Calculated properties

- Ce3NiSi3 in No. 44: r2SCAN field gradient Vzz (Ni) 6.51 ×10²¹ V/m², field gradient's asymmetry (Ni) 0.45, quadrupole coupling size (Ni) 25.5 MHz, highest NQR line (Ni) 13.2 MHz
- OSc3Zn in No. 176: r2SCAN field gradient Vzz (Sc) -1.95 ×10²¹ V/m², field gradient's asymmetry (Sc) 0.35, quadrupole coupling size (Sc) 10.4 MHz, highest NQR line (Sc) 2.19 MHz, field gradient Vzz (Zn) -0.29 ×10²¹ V/m², field gradient's asymmetry (Zn) 0.00
- Ge4MgSc4 in No. 62: r2SCAN field gradient Vzz (Mg) -1.05 ×10²¹ V/m², field gradient's asymmetry (Mg) 0.63, quadrupole coupling size (Mg) 5.08 MHz, highest NQR line (Mg) 1.43 MHz
- ivsite (HNa3O8S2): r2SCAN field gradient Vzz (H) 1.28 ×10²¹ V/m², field gradient's asymmetry (H) 0.41, quadrupole coupling size (H) 0.088 MHz, highest NQR line (H) 0.075 MHz
- SrRu(BO3)2 in R-3: r2SCAN field gradient Vzz (Sr) -5.99 ×10²¹ V/m², field gradient's asymmetry (Sr) 0.19, quadrupole coupling size (Sr) 44.2 MHz, highest NQR line (Sr) 7.34 MHz, field gradient Vzz (Ru) 18.8 ×10²¹ V/m², field gradient's asymmetry (Ru) 0.26
- C7H8ClNOZn in No. 19: r2SCAN+rVV10 field gradient Vzz (Cl) 12.0 ×10²¹ V/m², field gradient's asymmetry (Cl) 0.18, quadrupole coupling size (Cl) 23.7 MHz, highest NQR line (Cl) 11.9 MHz
- Cl8Mn3V in No. 166: r2SCAN+U+rVV10 field gradient Vzz (Mn) 0.81 ×10²¹ V/m², field gradient's asymmetry (Mn) 0.14, quadrupole coupling size (Mn) 6.43 MHz, highest NQR line (Mn) 1.92 MHz, field gradient Vzz (V) -0.006 ×10²¹ V/m², field gradient's asymmetry (V) 0.00
- La2Pd2Se in R-3m: r2SCAN+rVV10 field gradient Vzz (La) -1.17 ×10²¹ V/m², field gradient's asymmetry (La) 0.00, quadrupole coupling size (La) 5.85 MHz, highest NQR line (La) 1.25 MHz, field gradient Vzz (Se) -1.91 ×10²¹ V/m², field gradient's asymmetry (Se) 0.00
- As2NiZr2 in No. 194: r2SCAN field gradient Vzz (Zr) -0.83 ×10²¹ V/m², field gradient's asymmetry (Zr) 0.00, quadrupole coupling size (Zr) 3.51 MHz, highest NQR line (Zr) 1.05 MHz, field gradient Vzz (Ni) -1.79 ×10²¹ V/m², field gradient's asymmetry (Ni) 0.00
- BaIr5La8 in No. 12: r2SCAN field gradient Vzz (Ba) -3.97 ×10²¹ V/m², quadrupole coupling size (Ba) 22.6 MHz, highest NQR line (Ba) 11.5 MHz
- Br8K2PuSn in No. 10: r2SCAN+U field gradient Vzz (K) -1.34 ×10²¹ V/m², field gradient's asymmetry (K) 0.78, quadrupole coupling size (K) 1.95 MHz, highest NQR line (K) 1.07 MHz, field gradient Vzz (Sn) -10.3 ×10²¹ V/m², field gradient's asymmetry (Sn) 0.22
- Ni2O16P5 in No. 13: r2SCAN+U field gradient Vzz (Ni) 5.01 ×10²¹ V/m², field gradient's asymmetry (Ni) 0.64, quadrupole coupling size (Ni) 19.6 MHz, highest NQR line (Ni) 10.5 MHz
- Cl6Co2NaTl in No. 15: r2SCAN+U+rVV10 field gradient Vzz (Na) -1.29 ×10²¹ V/m², field gradient's asymmetry (Na) 0.02, quadrupole coupling size (Na) 3.24 MHz, highest NQR line (Na) 1.62 MHz, field gradient Vzz (Tl) 6.94 ×10²¹ V/m², field gradient's asymmetry (Tl) 0.50
- SnTa4 in No. 12: r2SCAN field gradient Vzz (Sn) 15.4 ×10²¹ V/m², field gradient's asymmetry (Sn) 0.18
- C2H6TeI2 in C2/c: r2SCAN+rVV10 field gradient Vzz (C) 2.67 ×10²¹ V/m², field gradient's asymmetry (C) 0.02, field gradient Vzz (Te) -44.1 ×10²¹ V/m², field gradient's asymmetry (Te) 0.85, field gradient Vzz (I) 61.2 ×10²¹ V/m², field gradient's asymmetry (I) 0.15
- Ag2CdS3SeSn in No. 8: r2SCAN+rVV10 field gradient Vzz (Se) 27.6 ×10²¹ V/m², field gradient's asymmetry (Se) 0.53
- GaIrLaY in No. 38: r2SCAN field gradient Vzz (Ga) 2.42 ×10²¹ V/m², field gradient's asymmetry (Ga) 0.38, quadrupole coupling size (Ga) 10.0 MHz, highest NQR line (Ga) 5.13 MHz
- LaAg2GaAl in P4/nmm: r2SCAN field gradient Vzz (La) 5.20 ×10²¹ V/m², field gradient's asymmetry (La) 0.00, quadrupole coupling size (La) 25.9 MHz, highest NQR line (La) 5.55 MHz, field gradient Vzz (Ga) -5.49 ×10²¹ V/m², field gradient's asymmetry (Ga) 0.00
- GeMnNi in No. 189: r2SCAN field gradient Vzz (Mn) -0.33 ×10²¹ V/m², field gradient's asymmetry (Mn) 0.82, quadrupole coupling size (Mn) 2.62 MHz, highest NQR line (Mn) 0.714 MHz, field gradient Vzz (Ni) 0.88 ×10²¹ V/m², field gradient's asymmetry (Ni) 0.22
- Ga2Sr3Zn9 in No. 71: r2SCAN field gradient Vzz (Ga) -3.34 ×10²¹ V/m², field gradient's asymmetry (Ga) 0.54, quadrupole coupling size (Ga) 13.8 MHz, highest NQR line (Ga) 7.24 MHz
- Co3Ge7 in Im-3m: r2SCAN field gradient Vzz (Co) -1.14 ×10²¹ V/m², field gradient's asymmetry (Co) 0.00, quadrupole coupling size (Co) 11.6 MHz, highest NQR line (Co) 2.49 MHz
- CeCoC2 in Cc: r2SCAN field gradient Vzz (Co) 3.41 ×10²¹ V/m², field gradient's asymmetry (Co) 0.97, quadrupole coupling size (Co) 34.6 MHz, highest NQR line (Co) 6.67 MHz
- C4H9NO3 in No. 19: r2SCAN+rVV10 field gradient Vzz (N) 2.88 ×10²¹ V/m², field gradient's asymmetry (N) 0.21, quadrupole coupling size (N) 1.42 MHz, highest NQR line (N) 1.14 MHz
- Ba2HfN4Nb in No. 99: r2SCAN field gradient Vzz (Hf) 9.38 ×10²¹ V/m², field gradient's asymmetry (Hf) 0.00, quadrupole coupling size (Hf) 764 MHz, highest NQR line (Hf) 164 MHz, field gradient Vzz (Nb) 10.4 ×10²¹ V/m², field gradient's asymmetry (Nb) 0.00